{"compound": "Hf6TeSe3", "space_group": "Amm2", "system": "+1.5% biaxial strain in the (001) plane, other dimensions held", "method": "r2SCAN+D3(BJ)", "lowest zone-centre optic mode frequency (negative when imaginary) [cm⁻¹]": 65.40}
{"compound": "Al5CoMn4", "space_group": "P4/mmm", "system": "(110) facet, 5.8 Å film", "method": "DFT-r2SCAN", "net magnetization [Bohr magnetons per atom]": 1.5}
{"compound": "MoAs2", "space_group": "C2/m", "method": "DFT-PBEsol", "mean density of states in a window of roughly ±0.2 eV centred on EF [states/eV per atom]": 0.349}
{"compound": "LiAgIrF6", "space_group": "C2/c", "method": "DFT-r2SCAN", "convex hull distance ΔE_hull [meV atom⁻¹]": 11, "crystal binding energy relative to isolated atoms [eV per atom]": 3.80, "crystal density [g/cm^3]": 5.73, "DFT+SOC formation energy [eV per atom]": -1.957}
{"compound": "norbergite (Mg3SiO4F2)", "method": "DFT-r2SCAN", "net magnetization [Bohr magnetons per atom]": 0.0}
{"compound": "Ir3DyB2", "space_group": "P6/mmm", "method": "DFT-HSE06", "intrinsic electrical conductivity divided by the relaxation time at 300 K [×10¹⁸ per Ω m s]": 390, "intrinsic electrical conductivity divided by the relaxation time at 600 K [×10¹⁸ per Ω m s]": 390, "intrinsic electrical conductivity divided by the relaxation time at 900 K [×10¹⁸ per Ω m s]": 390}
{"compound": "MgYCsSe3", "space_group": "Cmcm", "method": "r2SCAN+rVV10", "principal component of the electric field gradient at the magnesium site [×10²¹ V/m²]": -1.25, "EFG asymmetry parameter η at the Mg site": 0.20, "absolute value of the nuclear quadrupole coupling constant of magnesium [MHz]": 6.02, "highest Mg NQR frequency [MHz]": 1.79}
{"compound": "PtCoAsO6", "space_group": "P-31c", "method": "r2SCAN+U", "Co-projected spin moment magnitude from a calculation with spin-orbit coupling [μB]": 2.72, "Pt-projected spin moment magnitude from a calculation with spin-orbit coupling [μB]": 0.17, "total spin moment (SOC included) [μB per formula unit]": 3.90}
{"compound": "rhombohedral AlF3", "method": "DFT-r2SCAN", "large-polaron binding energy for holes [meV]": 760, "Fröhlich binding energy for electrons [meV]": 241}
{"compound": "AlAgSiSe4", "space_group": "I-4", "method": "TASK", "electron effective mass [m0]": 0.29}
{"compound": "BiSnCa2", "space_group": "P4/mmm", "method": "r2SCAN+rVV10", "per-atom electron population of the occupied Bi(6p) states": 4.2, "occupied Bi 6p band center relative to the Fermi level [eV]": -2.66}
{"compound": "InPuSnCl6", "space_group": "P42nm", "method": "r2SCAN+U", "principal component of the electric field gradient at the indium site [×10²¹ V/m²]": 1.31, "EFG asymmetry parameter η at the In site": 0.26, "absolute value of the nuclear quadrupole coupling constant of indium [MHz]": 24.4, "highest In NQR frequency [MHz]": 4.05, "principal component of the electric field gradient at the tin site [×10²¹ V/m²]": -2.07, "EFG asymmetry parameter η at the Sn site": 0.58}